compound & symmetry & functional & result \\
\hline
Si$_2$O$_3$ClF & No. 31 & r2SCAN+rVV10 & unit cell volume 211.7 Å³; number of atoms in the cell 14 \\
PdCuS2 & Pmna & PET-OMAD-S (machine-learned potential) & unit cell volume 142.0 Å³; number of atoms in the cell 8; volume per atom 17.75 Å³ \\
TlIn$_8$Pb$_2$ & No. 139 & r²SCAN & unit cell volume 608.3 Å³; number of formula units Z 2 \\
NbTa$_8$ & No. 139 & HSE06 & unit cell volume 325.5 Å³; number of atoms in the cell 18 \\
BiMgAsIBr & R3m & HSE06+D3 & unit cell volume (hexagonal axes) 882.3 Å³; number of atoms in the cell 30; volume per atom 29.41 Å³ \\
Fe$_5$Pt$_3$Ni$_2$ & No. 123 & MACE-MPA-0 (machine-learned potential) & unit cell volume (Z = 1) 131.6 Å³; volume per atom 13.16 Å³ \\
TiGe2O6 & C2 & SevenNet-l3i5 (machine-learned potential) & unit cell volume (18 atoms) 294.3 Å³; volume per atom 16.35 Å³ \\
Gd$_5$Ni$_3$ & No. 193 & r²SCAN & unit cell volume 371.4 Å³; number of atoms in the cell 16 \\
Sr2Sn2AsP & Pm & HSE06 & unit cell volume 170.7 Å³; number of atoms in the cell 6; volume per atom 28.44 Å³ \\
Ca$_3$AsBiO$_7$ & No. 107 & PBE+D3(BJ) & unit cell volume 348.3 Å³; number of formula units Z 2 \\
BaCuH$_3$ & No. 221 & r²SCAN & unit cell volume (5 atoms) 59.75 Å³ \\
CrVF8 & P1 & r2SCAN+U+rVV10 & unit cell volume 1022 Å³; number of formula units Z 8 \\